DFT results

r²SCAN+rVV10 predicts that orthorhombic TaWS$_4$ (Pmma, no. 51) has a magnetic moment per formula unit of 0.00 μB. DFT-PBEsol gives Ti6WCo5 (Immm) a magnetic moment of 2.21 μB/formula unit. DFT-r2SCAN gives monoclinic Na$_3$Ni$_4$O$_8$(O$_2$) (Cm, no. 8) (remark: the magnetic order is undecided) a magnetic moment of 3.00 μB per formula unit. r²SCAN+rVV10 predicts that monoclinic HfZrV$_2$Se$_2$Te$_6$ (Pm, no. 6) (remark: another spin order may be lower) has a net moment per formula unit of 2.99 μB. DFT-HSE06 gives triclinic LiCrMn$_3$O$_8$ (P$\bar{1}$, no. 2) a total spin moment of 0.00 μB per formula unit. RPBE gives hexagonal Fe$_2$Mo (P6$_3$/mmc, no. 194) (remark: doubtful) a magnetic moment of 1.13 μB per formula unit. DFT-r2SCAN predicts that hexagonal AlTa$_2$N$_3$ (P6$_3$/mmc, no. 194) has a magnetic moment of 0.00 μB per formula unit. DFT-PBEsol gives tetragonal Sn$_2$MnTe$_2$F$_2$ (P$\bar{4}$m2, no. 115) a magnetic moment of 0.00 μB per formula unit. DFT-r2SCAN gives orthorhombic MnRhPt$_{14}$ (Amm2, no. 38) a total magnetic moment per formula unit of 0.00 μB. HLE17 gives monoclinic TbH$_2$O$_2$Cl (P2$_1$/m, no. 11) (remark: not the ground state) a total spin moment per formula unit of 6.0 μB. DFT (LDA) predicts that tetragonal TaCo$_2$Ga (I4/mmm, no. 139) (remark: another spin order may be lower) has a net magnetic moment of 1.55 μB/formula unit. r²SCAN+U predicts that Ra2PbCoO6 (I4/mmm) has a magnetic moment of 0.00 μB per formula unit. DFT-r2SCAN gives tetragonal V$_4$FeRh$_4$ (I4/mmm, no. 139) a net moment of 0.76 μB/formula unit. DFT-r2SCAN gives orthorhombic Zr$_3$GeO (Cmcm, no. 63) a magnetic moment per formula unit of 0.00 μB. DFT (LDA) gives trigonal V$_2$SeTe$_3$ (P3m1, no. 156) (remark: another spin order may be lower) a total spin moment per formula unit of 1.68 μB. optB88-vdW gives tetragonal CuAs$_2$O$_4$ (P4$_2$/mbc, no. 135) a magnetic moment per formula unit of 1.00 μB. r²SCAN+D3 gives B2 ZrIr a total spin moment per formula unit of 0.00 μB. DFT-r2SCAN predicts that La8IrPd2 (C2/m) has a magnetic moment per formula unit of 1.38 μB. DFT-HSE06 gives rhombohedral MgTi$_4$Ag$_2$Zn (R$\bar{3}$m, no. 166) (remark: another spin order may be lower) a net moment of 4.09 μB/formula unit. r²SCAN+rVV10 predicts that NaBiSe2 (I41/amd) has a total magnetic moment per formula unit of 0.00 μB. DFT (LDA) gives trigonal CdMnS$_2$ (P3m1, no. 156) (remark: other calculations of this phase find no net moment) a net moment of 4.98 μB/formula unit. SCAN gives tetragonal Ti$_3$Cu$_4$ (I4/mmm, no. 139) a total magnetic moment of 0.45 μB/formula unit. DFT-r2SCAN predicts that orthorhombic Hf$_4$CuZn$_2$ (Cmmm, no. 65) has a net magnetic moment of 0.00 μB/formula unit. DFT-PBE predicts that rhombohedral NiSnO$_3$ (R$\bar{3}$, no. 148) has a total magnetic moment per formula unit of 0.00 μB. DFT-r2SCAN predicts that tetragonal Ba$_3$EuTi$_4$O$_{10}$ (I4/mmm, no. 139) (remark: another spin order may be lower) has a total magnetic moment of 7.41 μB per formula unit. r²SCAN+rVV10 predicts that PbPdO2 (Imma) has a total spin moment of 0.00 μB/formula unit. DFT-r2SCAN predicts that monoclinic PbPtF$_8$ (C2, no. 5) has a magnetic moment per formula unit of 0.00 μB. r²SCAN+U+rVV10 predicts that monoclinic FeTaO$_4$ (C2/m, no. 12) has a net moment per formula unit of 0.00 μB. r²SCAN+U gives orthorhombic NaAgFeCl$_4$ (I2$_1$2$_1$2$_1$, no. 24) a magnetic moment per formula unit of 0.00 μB. r²SCAN+rVV10 gives orthorhombic Ti$_3$TaIn$_2$ (Cmmm, no. 65) (remark: the magnetic order is undecided) a magnetic moment per formula unit of 0.00 μB. r²SCAN+U predicts that triclinic TaV$_2$O$_6$ (P1, no. 1) has a total spin moment of 0.00 μB per formula unit. DFT-r2SCAN predicts that hexagonal CeNiAs (P$\bar{6}$m2, no. 187) has a total magnetic moment of 1.0 μB per formula unit.